Compound, Space group, Functional, Result
La4YGa5, P4/mmm, r2SCAN, resistivity times mean free path along worst axis 43.5 ×10⁻¹⁶ Ω m²
Hf₆RuSb₂, P-62m, r2SCAN, resistivity times mean free path along worst axis 51.7 ×10⁻¹⁶ Ω m²
Mg₄PdCu, I422, r2SCAN, resistivity times mean free path along worst axis 11.4 ×10⁻¹⁶ Ω m²
Mg₃Pt₁₂In, P4/mmm, r2SCAN, resistivity times mean free path along worst axis 12.5 ×10⁻¹⁶ Ω m²
Pd₅GeSb, P4/mmm, r2SCAN, resistivity times mean free path along worst axis 17.3 ×10⁻¹⁶ Ω m²
NaPd₃Ge₂, Imma, r2SCAN, resistivity times mean free path along worst axis 35.5 ×10⁻¹⁶ Ω m²
CoRh₆Pt, C2/m, r2SCAN, resistivity times mean free path along worst axis 10.5 ×10⁻¹⁶ Ω m²
Ti6MoAl, R-3m, r2SCAN, resistivity times mean free path along worst axis 34.6 ×10⁻¹⁶ Ω m²
ZrRu₂RhB, P4/mmm, r2SCAN, resistivity times mean free path along worst axis 20.2 ×10⁻¹⁶ Ω m²
chromium nitride, Pmmn, r2SCAN, resistivity times mean free path along worst axis 26.7 ×10⁻¹⁶ Ω m²
EuOI, P4/nmm, r²SCAN+rVV10, resistivity times mean free path along worst axis 153 ×10⁻¹⁶ Ω m²; spin polarisation of current 99 %
HfTiAg₂Ge₄, P4mm, r2SCAN, resistivity times mean free path along worst axis 20.6 ×10⁻¹⁶ Ω m²
Sc₆AuZn₃, P2₁/m, r2SCAN, resistivity times mean free path along worst axis 43.2 ×10⁻¹⁶ Ω m²
TiWTc, Cmcm, r2SCAN, resistivity times mean free path along worst axis 20.1 ×10⁻¹⁶ Ω m²
Th₂Au₃Zn, Imm2, r2SCAN, resistivity times mean free path along worst axis 23.7 ×10⁻¹⁶ Ω m²
V₅NiRh₄, Pmmm, r2SCAN, resistivity times mean free path along worst axis 20.0 ×10⁻¹⁶ Ω m²
Ba₃InGa₃, C2/m, r2SCAN, resistivity times mean free path along worst axis 60.5 ×10⁻¹⁶ Ω m²; spin polarisation of current 5 %
Sr₂Cu₂In, C2/c, r2SCAN, resistivity times mean free path along worst axis 24.7 ×10⁻¹⁶ Ω m²
PtZnGe, P4/nmm, r2SCAN, resistivity times mean free path along worst axis 21.9 ×10⁻¹⁶ Ω m²
Ba₂Ag₃Ge, Pmm2, r2SCAN, resistivity times mean free path along worst axis 31.7 ×10⁻¹⁶ Ω m²
Hf3Pd4, R-3, r2SCAN, resistivity times mean free path along worst axis 23.7 ×10⁻¹⁶ Ω m²
Hf₂PtCu, P2₁/m, r2SCAN, resistivity times mean free path along worst axis 23.3 ×10⁻¹⁶ Ω m²
Pd₄InSn, C2/m, r2SCAN, resistivity times mean free path along worst axis 10.0 ×10⁻¹⁶ Ω m²
Sc₅MgIr₄, P4/mmm, r2SCAN, resistivity times mean free path along worst axis 22.7 ×10⁻¹⁶ Ω m²